Computed values

Formula & Symmetry & Theory & Result \\
\hline
Zr6MoSb2 & P-62m & r2SCAN & unit cell volume 198.3 Å³; number of atoms in the cell 9 \\
YAuS$_2$ & R$\bar{3}$m & WC & unit cell volume (hexagonal axes) 312.6 Å³; number of formula units Z 3 \\
cubic vanadium(IV) carbide & - & RPBE & unit cell volume 73.10 Å³; number of atoms in the cell 8 \\
CaYGe3 & P21/m & r2SCAN & unit cell volume 226.7 Å³; number of formula units Z 2 \\
BaIn$_2$HfF$_8$ & P2/m & r2SCAN & unit cell volume (Z = 1) 226.1 Å³; volume per atom 18.84 Å³ \\
Ag$_2$TlSe$_2$ & I4/mmm & r2SCAN & unit cell volume (Z = 2) 245.8 Å³ \\
Ca$_3$LaPd$_2$ & Pmc2$_1$ & r2SCAN & unit cell volume (12 atoms) 333.8 Å³ \\
beta-tungsten diphosphide & - & MACE-MPA-0 (machine-learned potential) & unit cell volume (12 atoms) 175.2 Å³ \\
MgCd2HgSe4 & Pmm2 & PET-OMAD-S+D3(BJ) (machine-learned potential) & unit cell volume 215.0 Å³; number of atoms in the cell 8 \\
Li2Pt2B & P4/mbm & r2SCAN & unit cell volume 135.7 Å³; number of formula units Z 2; volume per atom 13.57 Å³ \\
sarcopside-type trinickel bis(orthophosphate) & P2$_1$/c & r2SCAN+U & unit cell volume (Z = 2) 277.7 Å³ \\
Si$_2$CGe & P3m1 & PBE & unit cell volume 124.2 Å³; number of formula units Z 2; volume per atom 15.52 Å³ \\
HfCu2In & Fm-3m & LDA & unit cell volume (Z = 4) 243.2 Å³; volume per atom 15.20 Å³ \\
Ba$_2$PdS & Fd$\bar{3}$m & PET-OMat-S (machine-learned potential) & unit cell volume (64 atoms) 2223 Å³ \\
NaMnH$_3$ & P4/mmm & r2SCANh & unit cell volume (Z = 1) 52.55 Å³ \\
YSc$_2$Al$_2$N$_5$ & R3m & LAK & unit cell volume (hexagonal axes) 328.6 Å³; number of atoms in the cell 30 \\